- orthorhombic Zn$_{3}$AuZr$_{2}$ in #69: r²SCAN Zr-site μ$_{spin}$ magnitude (incl. SOC) 0.25 Bohr magnetons
- tetragonal Ga$_{4}$ZnAg$_{3}$La$_{2}$ in #115: r²SCAN Drude plasma energy ħΩ_p 4.84 eV, RMS Fermi velocity 6.41 ×10⁵ m/s, ρλ 14.1 ×10⁻¹⁶ Ω m², min. plasma freq. 4.05 eV, largest principal plasma frequency 5.18 eV, resistivity–mean free path product along the best axis 12.3 ×10⁻¹⁶ Ω m²
- monoclinic W$_{2}$MgBa$_{3}$O$_{9}$ in #5: HSE calculated VBM–CBM gap 0.81 eV
- C12H11NO2 in P-1: r²SCAN+rVV10 distance between the nearest carbon and hydrogen atoms 1.08 Å, distance between the nearest carbon and nitrogen atoms 1.16 Å, distance between the nearest carbon and oxygen atoms 1.21 Å, distance between nearest carbon atoms 1.36 Å
- monoclinic PtP$_{2}$S$_{6}$ in #5: r²SCAN (remark: signs depend on the cell's orientation) frequency-doubling coefficient d$_{16}$ 71.8 pm/V, frequency-doubling coefficient d$_{22}$ -64.3 pm/V, frequency-doubling coefficient d$_{23}$ 4.79 pm/V, frequency-doubling coefficient d$_{14}$ 0.55 pm/V
- tetragonal Al$_{2}$ZnNb in #123: r²SCAN single-crystal elastic constant C11 227 GPa, single-crystal elastic constant C12 104 GPa, single-crystal elastic constant C13 77.4 GPa, single-crystal elastic constant C33 248 GPa, single-crystal elastic constant C44 91.4 GPa, single-crystal elastic constant C66 118 GPa
- YRh3Ge2 in P6/mmm: r²SCAN R(450 nm) 40 %, R(550 nm) 59 %, R(633 nm) 68 %, R(650 nm) 67 %
- alpha-aluminum oxide in #167, $\mathrm{Si_{O}}$ center, growth conditions giving the lowest defect formation energy: r²SCAN with HSE06 band edges (remark: further charges may be stable) formation energy (charge +2, Fermi level at VBM) -0.53 eV, formation energy (charge +1, Fermi level at VBM) 4.29 eV, formation energy (charge 0, Fermi level at VBM) 9.35 eV, formation energy (charge -1, Fermi level at VBM) 14.97 eV, formation energy (charge -2, Fermi level at VBM) 21.76 eV
- D023 TlPd$_{3}$, holes: r²SCAN + SOC (remark: The undoped crystal's own electrons and holes change the coefficient by 10 μV/K or more up to 10²¹ per cm³ at 300 K, up to 10²¹ at 600 K and up to 10²¹ at 900 K, and the second set's often at heavier doping and lower temperature too. Those values, of which some even have their sign reversed, hang on the overlap, and on giving electrons and holes the same relaxation time) highest power factor normalised by the relaxation time at 300 K 0.39 ×10¹⁰ W/(m K² s), highest power factor normalised by the relaxation time at 600 K 0.15 ×10¹⁰ W/(m K² s)
- PdNi2Si2 in P4/mbm, neutral Pd-on-Ni antisite, 30-atom cell: HSE density of electronic states g(E) within roughly 0.4 eV on either side of the Fermi level 0.114 states/eV per atom
- orthorhombic AlGa$_{2}$Pt$_{2}$NiZr$_{3}$ in #38: r²SCAN single-crystal elastic constant C44 82.2 GPa, single-crystal elastic constant C55 97.2 GPa, single-crystal elastic constant C66 95.1 GPa
- tetragonal SnPd$_{6}$V in #123: r²SCAN formation enthalpy -0.39 eV per atom
- La4O4S3 in Amm2: HSE ε$_{∞}$ 5.00, refractive index n 2.24, optical birefringence 0.325, sub-bandgap reflectance 0.146, electronic polarisability 30.1 Å³ per formula unit
- Ga2SBr2 in P21/m: r²SCAN+rVV10 energy above the convex hull 91 meV per atom, crystal binding energy relative to isolated atoms 3.14 eV per atom, mass density 3.77 g/cm³
- rhombohedral SnGe$_{4}$Te$_{4}$Se in #160: r²SCAN+rVV10 mean atoms-in-molecules (AIM) basin volume for Sn 24.7 Å³, mean atoms-in-molecules (AIM) basin volume for Ge 20.9 Å³, mean atoms-in-molecules (AIM) basin volume for Te 33.6 Å³, mean atoms-in-molecules (AIM) basin volume for Se 29.6 Å³
- monoclinic NbLaCa$_{2}$O$_{6}$ in #7, $\mathrm{Mg_{La}}$ center: r²SCAN with HSE06 band edges PL band width W(300 K) for electron capture by the 0 state 0.74 eV
- Th3P4-type Th$_{3}$Sb$_{4}$, evaluated at temperature T = 300 K: r²SCAN+rVV10 median mean free path (MFP) of heat-conducting phonons 33 nm, median group velocity v$_{g}$ of the heat carriers 1.8 km/s, median phonon lifetime (heat-carrying modes) 18 ps
- Ca2MgZn4Ge3 in P-4m2: r²SCAN (remark: metallic, and in good metals electrons carry most of the heat) bulk-to-shear modulus ratio 1.47, longitudinal sound velocity 4.94 km/s, transverse speed of sound 2.95 km/s, average acoustic velocity 3.26 km/s, T$_{D}$ 362 K, amorphous limit of the lattice thermal conductivity 0.84 W/m·K
- tetragonal CoZn$_{3}$Ca$_{8}$Si$_{8}$O$_{28}$ in #81: r²SCAN+U saturation magnetisation μ_0M_s 0.057 T
- monoclinic Ni$_{7}$PbGe$_{12}$O$_{32}$ in #8: r²SCAN+U (remark: the magnetic order is undecided) magnetic moment per atom 0.04 μ_B/atom
- monoclinic PdHg$_{2}$Tl$_{2}$Cl$_{8}$ in #12: r²SCAN+rVV10 u$_{rms}$(Tl) along a at 298 K 0.165 Å, r.m.s. amplitude of vibration of thallium parallel to the b axis at 298 K 0.182 Å, root-mean-square displacement of thallium along the c axis at 298 K 0.172 Å, u$_{rms}$(Hg) along a at 298 K 0.135 Å, r.m.s. amplitude of vibration of mercury parallel to the b axis at 298 K 0.215 Å, root-mean-square displacement of mercury along the c axis at 298 K 0.166 Å
- VRh3 in Pm-3m, +1.6% biaxial strain in the (001) plane: MS-PBEl avg. Fermi velocity v$_{F}$ 5.008 10⁵ m/s, E(ε) − E(0) 10.64 meV per atom, avg. in-plane stress (+ = tension) 7.103 GPa
- monoclinic Nb$_{4}$SrO$_{8}$ in #8: r²SCAN shear elastic modulus 97.9 GPa, elastic modulus 246 GPa, ν 0.25, mass density 5.93 g/cm³, bulk modulus 163 GPa, Ranganathan–Ostoja-Starzewski anisotropy index 0.23
- delafossite AgInO2 in R-3m, Pm on Ag's site, in equilibrium with the phases into which the crystal would decompose: r²SCAN with HSE06 band edges (remark: further charges may be stable) formation energy (charge +2, Fermi level at VBM) 1.34 eV, formation energy (charge +1, Fermi level at VBM) 2.71 eV, formation energy (charge 0, Fermi level at VBM) 4.27 eV